{"compound": "V-Cr-Ru compound VCrRu", "space_group": "P3m1", "method": "DFT-r2SCAN", "T_Curie [K]": 1110, "mean-field ordering temperature [K]": 1770, "Curie-Weiss temperature θCW [K]": -2070, "energy span of the magnon dispersion [meV]": 867}